First-principles data

* cesium carbide (CsC₅) (C2/m, monoclinic): r2SCAN+rVV10 rigidity modulus 70 GPa, E 178 GPa
* Sc4CoAg2Ga (R-3m), on the lattice of Sc4CoCu2Ga: r2SCAN+rVV10 electronic density of states near the Fermi level (within about 0.2 eV) 0.590 states/eV per atom
* phosphorus pentaselenide (P2₁/c, monoclinic): HSE06 unit-cell edge length a 7.198 angstrom, b-axis lattice constant 22.371 angstrom, unit-cell edge length c 6.329 angstrom, lattice angle β 115.12 °
* a-SiO (atomic ratio Si:O = 33.3:66.7), substitutional tantalum impurity at the silicon site (Ta_{Si}), mean over sites: HSE06 (remark: this method failed its lab check; a learned potential made the glass; HSE06 spreads holes too much in silica) (1+/0) thermodynamic transition level above the valence band edge 4.64 eV, (1+/0) thermodynamic transition level below the conduction band edge 2.85 eV, (0/1-) thermodynamic transition level above the valence band edge 6.06 eV, (0/1-) thermodynamic transition level below the conduction band edge 1.43 eV